crystal & symmetry & case & method & result \\
\hline
Ru$_{3}$Mn$_{2}$V & P4/mmm & - & DFT-r2SCAN & σ$_{abs}$/V for a small spherical nanoparticle in water at λ = 400–700 nm 7.7 μm²/μm³; σ$_{abs}$/V for a small spherical nanoparticle in water at λ = 700–1350 nm 2.9 μm²/μm³ \\
Cd$_{2}$Co$_{3}$B$_{2}$ & Cmmm & - & HSEsol & V/N 12 Å^3/atom \\
MoTe$_{2}$/antimonene vdW heterojunction & - & - & r2SCAN+rVV10 & interface binding energy 13.75 meV/Å^2; d$_{interlayer}$ 3.85 Å; interface dipole barrier -0.074 eV \\
Ga$_{5}$Zn$_{8}$Ag & I-4 & - & DFT-r2SCAN & imaginary part of the interband dielectric function at 3 eV 13; imaginary part of the interband dielectric function at 5 eV 3.0 \\
Tl$_{2}$Te$_{3}$ & C2/c & hole carriers & HSE06 + spin-orbit coupling & S at carrier concentration 1e+18 cm⁻³ and T = 900 K -89 μV K⁻¹; S at carrier concentration 1e+19 cm⁻³ and T = 900 K 427 μV K⁻¹; S at carrier concentration 1e+20 cm⁻³ and T = 900 K 297 μV K⁻¹; S at carrier concentration 1e+21 cm⁻³ and T = 900 K 127 μV K⁻¹ \\
GaAl$_{3}$C$_{3}$ & Pm & - & DFT-r2SCAN & hole effective mass (harmonic mean over directions) 0.627 m0; median ħω of optical transitions 6.099 eV; mixing enthalpy with respect to R-3m Al$_{4}$C$_{3}$ and R-3m Ga$_{4}$C$_{3}$ 6.217 meV atom⁻¹ \\
NbVN2 & Imm2 & +1.2% uniaxial strain along [001] & PBEsol+DMFT & maximum PM-phase persistent d-shell moment 0.078 Bohr magnetons; highest instantaneous on-site magnetic moment of the d electrons 1.668 Bohr magnetons; mass enhancement m*/m 1.199 \\
delafossite-type NbCuN$_{2}$ & - & - & DFT-r2SCAN & energy above the convex hull 137 meV atom⁻¹; cohesive energy (E$_{coh}$) 5.56 eV/atom; mass density 6.18 g/cm^3 \\
Ba2Ag12Sb7 & P-3 & - & DFT-r2SCAN & plasma frequency 2.48 eV; Fermi-surface rms average of v$_{F}$ 4.00 ×10⁵ m/s; ρλ 35.0 ×10⁻¹⁶ Ω m²; ω$_{p}$,min 2.45 eV; ω$_{p}$,max 2.54 eV; ρλ along the most favorable axis 31.5 ×10⁻¹⁶ Ω m² \\
Fe$_{3}$Cr & P-6m2 & - & PET-OMat-S (machine-learned potential) & bulk elastic modulus 182 GPa \\
InC$_{3}$Te & R-3m & - & rev-vdW-DF2 & calculated E$_{gap}$ 0.1 eV \\
In$_{2}$Au$_{5}$Cu & Pbam & - & DFT-r2SCAN & DOS at the Fermi level 0.28 per eV per atom \\
NbCr$_{3}$Ag$_{2}$S$_{8}$ & P2/m & - & DFT-r2SCAN & closest Cr–S contact distance 2.38 Å; closest Nb–S contact distance 2.47 Å; closest Ag–S contact distance 2.51 Å \\
InCuSO & C2/m & - & DFT-HSE06 & ΔE$_{f}$ -0.8 eV/atom \\
Al$_{2}$HgAgO$_{4}$ & P-6m2 & - & vdW-DF-C09 & ΔE$_{f}$ -2.1 eV/atom \\
Ag2HgGeS4 & Pc & Ag and Hg on each other's sites, charge: 0 & DFT-r2SCAN & energy cost of swapping two nearby atoms 0.18 eV \\